r2SCAN predicts that monoclinic KV₅Se₈ (potassium vanadium selenide) [Cm] has a rms displacement along one axis at 298 K (K) of 0.179 Å, a rms displacement along one axis at 298 K (V) of 0.091 Å and a rms displacement along one axis at 298 K (Se) of 0.088 Å.
r2SCAN predicts that trigonal Mn-Co-Ga compound Mn₅Co₆Ga [P3̄m1] has a density of 8.30 g/cm³, an energy above competing phases of 48 meV/atom, a cohesive energy of 4.10 eV/atom and a states at Fermi level of 0.63 per eV per atom.
r2SCAN gives a neutral V_{Fe} center (7-fold site) in monoclinic Sc-Fe-Ga compound Sc₃Fe₇Ga₂ [C2/m] (36-atom simulation cell) a density of states within about 0.4 eV of the Fermi level of 0.643 states/eV per atom, a spin polarisation near the Fermi level of -33.97 %, a net spin moment of the cell of 38.95 μB and a largest spin moment on one atom of 2.709 μB.
r2SCAN predicts that hexagonal ScCo₃B₂ (scandium cobalt boride) [P6/mmm] has an elastic constant (C11) of 409 GPa, an elastic constant (C12) of 110 GPa, an elastic constant (C13) of 157 GPa, an elastic constant (C33) of 368 GPa and an elastic constant (C44) of 163 GPa.
r²SCAN+U gives monoclinic Fe₂OF₂ [C2/c] a gap slope with pressure of 11.3 meV/GPa, a computed gap slope with log volume of -1.24 eV, a computed least direct gap slope with log volume of -1.11 eV, a log moment slope with log volume of 0.08 and a hydrostatic bulk modulus of 110 GPa.
r²SCAN+rVV10 predicts that cubic MgCr₂Te₄ (magnesium chromium telluride) [Fd3̄m] (absolute temperature 600 K) has a median free path (heat carriers) of 53 nm, a median speed (heat carriers) of 1.9 km/s and a median lifetime (heat carriers) of 25 ps.
r²SCAN+SOC gives a (010)-oriented monoclinic WGeAs surface [C2/m] (9.8 Å thick layer) (remark: doubtful: it includes the strain energy of another functional's geometry) a surface energy of 1.79 J/m².
r²SCAN+rVV10 gives AuSiTe [Pnma] an elastic constant (C44) of 20.5 GPa, an elastic constant (C55) of 17.9 GPa and an elastic constant (C66) of 3.6 GPa.
HSE06 gives interstitial O in Bi6SeO12 [R-3] a transition level above valence band (+2/+1) of 0.76 eV, a transition level below conduction band (+2/+1) of 2.26 eV, a transition level above valence band (+1/0) of 0.95 eV, a transition level below conduction band (+1/0) of 2.07 eV, a transition level above valence band (0/-1) of 1.08 eV and a transition level below conduction band (0/-1) of 1.95 eV.
HSE06 gives CsTl2MoCl8 [P2/m] a sizes of the largest moments within atomic spheres (Mo) of 1.71 μB and a sizes of the largest moments within atomic spheres (Tl) of 0.18 μB.
r²SCAN+U gives monoclinic AgCr₃O₈ (silver chromium oxide) [C2/m] a bulk modulus of 53 GPa.
r²SCAN with HSE06 band edges gives a Mg_{Y} center in orthorhombic strontium yttrium oxide (SrY₂O₄) [Cmcm] (at the chemical potential limit most favorable to the defect) a formation energy with Fermi level at valence band top (charge +1) of 1.39 eV, a formation energy with Fermi level at valence band top (charge 0) of 1.59 eV and a formation energy with Fermi level at valence band top (charge -1) of 2.94 eV.
r2SCAN predicts that tetragonal Pd₈Ge (palladium germanide) [I4/mmm] has a resistivity times mean free path along worst axis of 8.66 ×10⁻¹⁶ Ω m².
MACE-MPA-0 (machine-learned potential) gives Ca4YScTe6 [C2/m] a lowest optical phonon at the zone centre (negative if imaginary) of 58.72 cm⁻¹.
r2SCAN predicts that 1T-hafnium disulfide [P3̄m1] has a mean electronic permittivity of 7.50, a mean static permittivity of 24.2, a mean polar phonon of 36 meV and a mean phonon of 27 meV. Experimentally, it has an electronic permittivity of 6.2 (in the basal plane, infrared reflectivity) and a static permittivity of 20.5 (CdI2 type, in the basal plane, 298 K, from oscillator fit to reflectance, infrared reflectance).
r2SCAN gives Sr4Mg6F19 [I23] a rms displacement along one axis at 298 K (Sr) of 0.108 Å, a rms displacement along one axis at 298 K (Mg) of 0.088 Å and a rms displacement along one axis at 298 K (F) of 0.117 Å.